CuPt-ordered InGaP2 was studied in MPB, on r²SCAN with the gap of HSE06, where its minimum center-to-center spacing of two waveguides at a wavelength of 1550 nm equals 1187 nm.
CrN2H2 in P6_3/mmc was studied in MPB, on r²SCAN+rVV10 with the gap of HSE06, where its minimum center-to-center spacing of two waveguides at a wavelength of 1550 nm equals 870 nm.
Within MPB, on r²SCAN+rVV10 with the gap of HSE06, Hg2CdS3 in Cc is found to have a minimum center-to-center spacing of two waveguides at a wavelength of 1550 nm of 1313 nm.